Computed values

Calculations on ordered Hf0.25Ti0.75N in P4/mmm with PBE yield a conventional cell volume of 81.87 Å³ and a number of atoms in the cell of 8.
Calculations on Na2SiO3 in Cmc21 with PBE yield a unit-cell volume of 319.4 Å³ and a number of atoms in the cell of 24.
Calculations on LuWC2 in R-3m with r2SCAN yield a unit cell volume (hexagonal axes) of 142.1 Å³, a number of formula units Z of 3 and a volume per atom of 11.84 Å³.
Calculations on β-tin-type InSb in I-4m2 with PBE yield a volume of the unit cell (Z = 2) of 113.2 Å³.
With r2SCAN, we obtain for Sr3BiCuTi3O12 in Cc a unit cell volume of 955.2 Å³ and a number of formula units Z of 4.
Calculations on ordered In0.5Al0.5Te in P3m1 with optB86b-vdW yield a unit-cell volume (4 atoms) of 135.7 Å³.
Calculations on LaScN2 in P4/nmm with r2SCAN yield a volume of the unit cell of 125.1 Å³ and a number of formula units Z of 2.
Calculations on B2O3 in P-4 with r2SCANh yield a conventional cell volume (50 atoms) of 636.5 Å³.